Computed values

PET-OMat-S (machine-learned potential) gives antiperovskite CdCNi3 in Pm-3m, no. 221 a unit-cell volume (5 atoms) of 57.32 Å³ and a volume per atom of 11.46 Å³.
PET-OMat-S+D3(BJ) (machine-learned potential) predicts that K4SnGeSe2Te2 in Pm, no. 6 has a unit-cell volume of 367.1 Å³ and a number of atoms in the cell of 10.